Compound & Space group & Theory & Result \\
\hline
PdSnSb₂ & #65 & HISS & volume of the conventional unit cell (8 atoms) 194.0 Å³ \\
ScAuGa & P-62m & r2SCAN & cell volume V 164.1 Å³; number of atoms in the cell 9 \\
MoPtPd & #44 & PET-OMAD-S (machine-learned potential) & conventional cell volume 88.12 Å³; number of atoms in the cell 6 \\
Ta₂CTe₂ & #165 & rev-vdW-DF2 & volume of the unit cell (70 atoms) 1421 Å³ \\
ZrCu₂In & #47 & HISS & unit cell volume 67.65 Å³; number of atoms in the cell 4; volume per atom 16.91 Å³ \\
HfZrTiSe₆ & #149 & HSE06+D3(BJ) & unit cell volume 203.7 Å³; number of formula units Z 1 \\
MnAl5Cd & Ama2 & r2SCAN & cell volume (28 atoms) 446.2 Å³ \\
Pb2HfNbO6 & P4/mmm & PET-MAD-S 1.6 (machine-learned potential) & cell volume (Z = 1) 136.9 Å³; volume per atom 13.69 Å³ \\
Zr₅Fe₄Ir & #123 & r2SCAN & unit-cell volume (Z = 1) 169.0 Å³ \\
CaRh₃GaGe & #187 & r2SCAN & unit cell volume 102.5 Å³; number of formula units Z 1; volume per atom 17.08 Å³ \\
Y3CuO6 & P-1 & r2SCAN+U & unit cell volume (Z = 1) 128.8 Å³; volume per atom 12.88 Å³ \\
FeTi₂BiO₆ & #107 & r2SCAN & unit-cell volume (Z = 2) 283.8 Å³ \\
SrMoF₆ & #225 & MACE-MPA-0 (machine-learned potential) & cell volume V 705.9 Å³; number of formula units Z 4; volume per atom 22.06 Å³ \\
Zn₂TiSnO₆ & #146 & SevenNet-0+D3(BJ) (machine-learned potential) & volume of the unit cell (hexagonal axes, Z = 3) 332.0 Å³; volume per atom 11.07 Å³ \\
Ag & - & PBEsol & unit cell volume (4 atoms) 66.63 Å³ \\
Zn₂VMoO₆ & #146 & r2SCAN & volume of the conventional unit cell (hexagonal axes, 30 atoms) 312.6 Å³; volume per atom 10.42 Å³ \\